Li5PuO6 [C2/m] by r2SCAN meta-GGA -> electron effective mass along [010] 3.5 m_0, electron effective mass at 4° from the normal to the ab plane 6.0 m_0, electron effective mass me* at 4° from a 7.1 m_0
CaTiPt2Zn [I-4m2] by r2SCAN meta-GGA (remark: metallic, and in good metals electrons carry most of the heat) -> bulk-to-shear modulus ratio 4.34, longitudinal elastic wave velocity (vl) 3.96 km/s, transverse speed of sound 1.66 km/s, mean sound speed 1.88 km/s, θD 209 K, minimal lattice thermal conductivity (k_min) 0.57 W m-1 K-1
RaCoTeO6 [C2] by HSE06 hybrid DFT -> calculated bandgap 3.15 eV
Y2Pt2Al3 intermetallic [C2/m] by r2SCAN meta-GGA -> E_form -1.08 eV per atom
Li6Zr6HCl18 [P1] by HSE06 hybrid DFT -> calculated bandgap 1.02 eV
Ba2Pd2Ga3 intermetallic [C2/m], (1 0 0) surface, terminated by half a layer of Ga over Pd by r2SCAN meta-GGA -> tensile surface stress τ averaged over in-plane directions 0.3 N/m
PtP2Br8 [C2/m] by r2SCAN+rVV10 -> atomic volume 32.4 Å³/atom
Ruddlesden–Popper Li2SrNb2O7 [Cmcm] by HSE06 hybrid DFT -> calculated direct gap Eg^dir 3.18 eV, calculated SOC-corrected band gap 3.18 eV
Nb3V3Rh2 intermetallic [R32] by r2SCAN meta-GGA -> interband ε2 at 3 eV 16, interband ε2 at 5 eV 14
Lu4AsTe3 [Cmmm] by HSE12s -> calculated bandgap 0.00 eV
Ca2MnSe3 [Pnma] by r2SCAN meta-GGA -> atomic volume 24.7 Å³/atom
SrEu2SbBr3 [P4/mmm] by r2SCAN+rVV10 -> net magnetization 0.65 T
thallium plutonium tantalum oxide (Tl2PuTa3O12) [R-3m] by r2SCAN meta-GGA -> size of the spin moment per plutonium atom with spin-orbit interaction included 1.08 μB
LiFe2SbO6 [Cmc21] by r2SCAN+U -> shear modulus 77 GPa, Young's modulus E 199 GPa
tin tantalum oxide (Sn2Ta2O7) [C2/m], +3% isotropic strain within the (001) plane by DFT-LDA -> calculated direct band gap 2.069 eV
CaMn(SeO4)2 [I-4m2], at a temperature of 300 K by r2SCAN+U -> 50% quantile of the κL-weighted phonon frequency distribution for a 100 nm grain size 82 cm^-1, 90% quantile of the κL-weighted phonon frequency distribution for a 100 nm grain size 307 cm^-1
Fr3OI [P63/mmc] by PET-MAD-S 1.6+D3(BJ) (machine-learned potential) -> atomic volume 42.7 Å³/atom
Fe2TiGa [Fm-3m], (311) surface by r2SCAN meta-GGA -> surface energy per unit area 1.84 J m⁻²
VMo3Cr4 intermetallic [Pmmm] by r2SCAN meta-GGA -> net magnetization 0.12 μB/atom
zinc cadmium selenide (ZnCd4Se5) [I-4] by PET-OMAD-S (machine-learned potential) -> arithmetic mean of the Voigt and Reuss shear moduli 17.36 GPa, polycrystalline Young's modulus (Hill) 47.02 GPa, C11 72.17 GPa, C12 41.59 GPa, C13 46.89 GPa, C33 67.36 GPa
Y2MgSe4 [Fd-3m], interstitial Mg by r2SCAN+rVV10 with HSE06 band edges (remark: further charges may be stable) -> transition level ε(+/2+) measured from the VBM 2.03 eV, transition level ε(+/2+) measured down from the CBM 0.14 eV, transition level ε(0/+) measured from the VBM 2.13 eV, transition level ε(0/+) measured down from the CBM 0.04 eV
CdHgZn2Te4 [Pm], -1.2% biaxial strain in the (001) plane by Stillinger-Weber (force field) -> atomic volume 30.5 Å³/atom
Co6GaB2 [Immm] by r2SCAN meta-GGA -> B 2p orbital occupancy per atom 2.8, occupied B 2p band centre relative to EF -5.30 eV
barium zinc zirconium nitride (BaZnZr2N4) [Cmcm] by r2SCAN meta-GGA -> elastic modulus c44 89.6 GPa, elastic modulus c55 101 GPa, elastic modulus c66 33.7 GPa
silver indium selenide (AgIn3Se5) [P1], conduction electrons by r2SCAN+SOC -> peak thermoelectric power factor per relaxation time at 300 K 1.3 ×10¹⁰ W/(m K² s), peak thermoelectric power factor per relaxation time at 600 K 3.6 ×10¹⁰ W/(m K² s), peak thermoelectric power factor per relaxation time at 900 K 6.5 ×10¹⁰ W/(m K² s)
YGaAl2 intermetallic [P4/mmm], tin substitutional on aluminum, on 1 of 16 sublattice sites by HSE12s -> electronic DOS in a window of about ±0.4 eV centered on the Fermi energy 0.311 states/eV per atom
La4Te3S [R-3m] by r2SCAN+rVV10, from the Fermi surface -> mean plasma energy ħω_p 2.82 eV
NH4LiPO3F [P21/c] by r2SCAN+rVV10 -> formation energy relative to the convex hull 0.0 meV per atom, cohesive energy per atom 4.29 eV per atom, ρ_calc 2.15 g/cc
ScMg4Au5 intermetallic [P4/mmm] by r2SCAN meta-GGA -> CIE L* 90, CIELAB red-green coordinate a* 1, CIELAB b* (+ yellow, − blue) 2, CIELAB chroma C* 3
LiNbO2(0001) deposited on ZnGa2O4(111) by r2SCAN+rVV10 with HSE06 band edges -> valence-band offset (LiNbO2 minus ZnGa2O4) 3.04 eV, conduction-band offset (LiNbO2 minus ZnGa2O4) 0.981 eV
Sc2TeS2 [Immm] by HSE06+D3 -> calculated bandgap 1.37 eV
indium aluminum oxide (In6Al2O) [Fm-3m] by PET-OMat-S (machine-learned potential) (remark: without LO-TO splitting) -> highest Γ-point phonon frequency 160 cm^-1